First-principles data

Crystal & Symmetry & System & Functional & Remark & Result \\
\hline
monoclinic Se2SnSr & Cm & - & r2SCAN + SOC & The undoped crystal's own electrons and holes change the coefficient by 10 μV/K or more up to 10¹⁸ per cm³ at 600 K and up to 10¹⁹ at 900 K, and the second set's often at heavier doping and lower temperature too. Those values hang on the gap, and on giving electrons and holes the same relaxation time. r2SCAN usually makes a gap too narrow. HSE06 gives these bands a gap of 0.62 eV & smallest principal value of intrinsic σ/τ at room temperature 5.3e-05 ×10¹⁸ per Ω m s; smallest principal value of intrinsic σ/τ at 600 K 0.018 ×10¹⁸ per Ω m s; smallest principal value of intrinsic σ/τ at 900 K 0.15 ×10¹⁸ per Ω m s \\
In3GaN4 & Cm & (001) surface, ending in half a plane of In over N, from the bulk band edges & HSE06 & - & surface ionization potential 5.32 eV \\
tetragonal Cd2Cl2F5K3 & I4/mmm & - & r²SCAN & - & basal-plane hole effective mass 2.6 m_0; effective mass of holes in the c direction 11 m_0 \\
monoclinic CrO12SbSe4 & P2_1/c & - & r2SCAN+U & - & bulk modulus B0 46 GPa \\
Mg3Te2Se & Cc & interstitial Se & DD-RSH-CAM & - & trap level Et − Ev (2+/+) 0.49 eV; trap depth Ec − Et (2+/+) 3.43 eV; trap level Et − Ev (+/0) 0.85 eV; donor ionization energy (+/0) 3.07 eV; trap level Et − Ev (0/2-) 2.72 eV; trap depth Ec − Et (0/2-) 1.20 eV \\
monoclinic AsSe2 & C2/m & electrons as charge carriers & HSE06 + SOC & - & absolute Seebeck coefficient S(T = 900 K) at doping level N = 1e+18 cm⁻³ -611 μV K⁻¹; absolute Seebeck coefficient S(T = 900 K) at doping level N = 1e+19 cm⁻³ -466 μV K⁻¹; absolute Seebeck coefficient S(T = 900 K) at doping level N = 1e+20 cm⁻³ -271 μV K⁻¹; absolute Seebeck coefficient S(T = 900 K) at doping level N = 1e+21 cm⁻³ -100 μV K⁻¹ \\
tetragonal C2Ge3La2SiW4 & I4mm & -0.8% axial strain in the [110] direction & LDA & - & average DOS within approximately ±0.4 eV of the Fermi level 0.479 states/eV per atom \\
tetragonal AlAs4Ga2In & I-4 & - & GW (G0W0@PBEsol) & - & calculated min. direct gap 1.331 eV \\
orthorhombic Au4InMg & Cmmm & - & Meep, on r2SCAN & - & extinction ratio of the wire-grid polariser at a wavelength of 248 nm 15.5 dB; wire grid polarizer transmission (248 nm) 40 % \\
monoclinic CaO6V2 & C2/m & holes & HSE06 + SOC & The holes are so heavy that they may hop rather than move in bands, which the calculation assumes & peak τ-scaled power factor σS²/τ at room temperature 22 ×10¹⁰ W/(m K² s); peak τ-scaled power factor σS²/τ at 600 K 24 ×10¹⁰ W/(m K² s); peak τ-scaled power factor σS²/τ at 900 K 24 ×10¹⁰ W/(m K² s) \\
KNaHfO3 & C2/c & - & r2SCAN shifted to the HSE06 gap & - & index of refraction at 589 nm approximately perpendicular to the bc-plane 1.70; refractive index (589 nm, 3° from c) 1.76; nb(589 nm) 1.78 \\
tetragonal NiRhRu & I4mm & - & PBEsol & - & ΔEf 0.08 eV atom⁻¹ \\